First-principles data

crystal	symmetry	method	result
InPuSn2Cl8	P-1, no. 2	r2SCAN+U	energy above the convex hull 57 meV per atom; theoretical density 3.78 g/cm^3
Hf2PdAu6	C2/m, no. 12	r2SCAN meta-GGA	Fermi-level DOS projected onto Hf 5d orbitals (per eV per Hf atom) 0.74; Fermi-level DOS projected onto Pd 4d orbitals (per eV per Pd atom) 0.16; Fermi-level DOS projected onto Au 5d orbitals (per eV per Au atom) 0.086